Simulation summary

DFT-r2SCAN run on Rb2TbYO4 [P-3m1], self-trapped hole finished: trapping energy = 0.50 eV, trap level above the valence band edge = 1.42 eV, energy cost of the lattice distortion = 0.92 eV
r2SCAN+rVV10 run on monoclinic C₁₃H₉BrN₂O₂ [#4] finished: average C Bader charge = 0.17 e, average H Bader charge = 0.15 e, average O Bader charge = -1.20 e, average N Bader charge = -0.53 e, average Br Bader charge = -0.09 e
DFT-r2SCAN run on tetragonal Ca-Y-Au compound CaY₄Au₅ [#123] finished: plasma energy ħω_p = 4.85 eV, Fermi velocity v_F (rms) = 6.24 ×10⁵ m/s, ρ_0λ product = 13.8 ×10⁻¹⁶ Ω m², lowest Drude plasma frequency = 4.16 eV, max. plasma freq. = 5.16 eV, product of bulk resistivity and mean free path (ρ_0λ) along the optimal axis = 12.2 ×10⁻¹⁶ Ω m²
DFT-r2SCAN run on tetragonal CuMoSbO₆ [#102], recoil-free γ-ray resonance absorption by antimony-121 finished: Sb Mössbauer isomer shift with respect to InSb = 7.48 mm/s, signed quadrupole coupling constant (QCC) of Sb = 4.45 mm/s, Sb-site V_zz = -10.2 ×10²¹ V/m², asymmetry parameter η of the Sb EFG tensor = 0.57